First-principles data

PET-MAD-S 1.6 (machine-learned potential) gives SrAu2 (Fd-3m) a cell volume V of 549.0 Å³, a number of formula units Z of 8 and a volume per atom of 22.87 Å³.
GGA-PBE predicts that TaNb₃As₂Bi₂ (Cm) has a unit-cell volume of 326.2 Å³, a number of formula units Z of 2 and a volume per atom of 20.39 Å³.
GGA-PBEsol gives lithium lanthanum rhodium antimonide (LiLaRhSb) (F4̄3m) a unit cell volume of 310.6 Å³, a number of formula units Z of 4 and a volume per atom of 19.41 Å³.
r2SCAN+SOC gives CdSn3Se4 (P4/mmm) a cell volume (Z = 1) of 209.8 Å³.
TM predicts that samarium iridium germanide (SmIr₂Ge₂) (I4/mmm) (remark: doubtful: the cell isn't fully relaxed) has a unit cell volume of 178.0 Å³ and a number of formula units Z of 2.
GAM predicts that BaPbCl4 (P4/mmm) has a unit cell volume of 193.0 Å³ and a number of formula units Z of 1.
r2SCAN+D3(BJ)-ATM gives indium gallium phosphide (InGa₆P₇) (Imm2) a unit cell volume (28 atoms) of 581.0 Å³.
GGA-PBEsol gives Sc₂SbS (R3̄m) a unit cell volume (hexagonal axes, Z = 3) of 245.3 Å³.
GGA-PBE predicts that cubic gallium monophosphide has a conventional cell volume (Z = 4) of 167.3 Å³.
r²SCAN predicts that yttrium oxide (YO₂) (C2/m) has a unit cell volume of 154.6 Å³, a number of formula units Z of 4 and a volume per atom of 12.89 Å³.
AM05 predicts that NaSr3Pd (I4mm) has a cell volume of 421.6 Å³, a number of formula units Z of 2 and a volume per atom of 42.16 Å³.
rSCAN predicts that bcc molybdenum has a cell volume V (2 atoms) of 31.21 Å³ and a volume per atom of 15.61 Å³.
GGA-PBEsol predicts that ordered PdGe₀.₂₅Si₀.₇₅ (Cmc2₁) has a unit cell volume (32 atoms) of 477.6 Å³ and a volume per atom of 14.92 Å³.
GGA-PBEsol gives intermetallic TiGaAl (I4₁md) a unit-cell volume of 366.2 Å³ and a number of atoms in the cell of 24.
PET-OMAD-S (machine-learned potential) gives In4SbAs3 (P-43m) a cell volume of 238.3 Å³ and a number of formula units Z of 1.
GGA-PBEsol predicts that LaTaN₂O (Fmmm) has a unit cell volume of 514.4 Å³ and a number of atoms in the cell of 40.
r²SCAN gives Zn2InGaO5 (P63/mmc) a unit cell volume (18 atoms) of 211.0 Å³.
GGA-PBEsol predicts that ordered Mg₀.₂₅Cd₀.₇₅S (P4̄3m) has a unit cell volume of 193.9 Å³ and a number of atoms in the cell of 8.
optB86b-vdW gives InGeTe₂ (R3̄m) a conventional cell volume (hexagonal axes) of 342.2 Å³ and a number of formula units Z of 3.
r²SCAN predicts that MgZr2N3 (Pnma) has a unit-cell volume of 277.7 Å³ and a number of formula units Z of 4.
r²SCAN gives intermetallic Pt₃AuPd₂Cu₆ (I4mm) a cell volume of 326.2 Å³, a number of formula units Z of 2 and a volume per atom of 13.59 Å³.
r²SCAN predicts that gallium germanide (Ga₅Ge₃) (P1̄) has a cell volume V of 1667 Å³ and a number of formula units Z of 10.
MACE-MPA-0 (machine-learned potential) predicts that intermetallic Y₅Fe₂ (C2/c) has a unit cell volume (28 atoms) of 706.5 Å³ and a volume per atom of 25.23 Å³.
GGA-PBEsol predicts that anti-CdCl2-type cesium monoxide has a conventional cell volume (hexagonal axes, Z = 3) of 304.2 Å³.